| Crystal | Symmetry | Functional | r2SCAN+U bandgap with 4f electrons treated as valence [eV] |
|---|---|---|---|
| SrEuPI | C2/m | r²SCAN+U, with Eu²⁺ and U = 5 eV | 1.36 |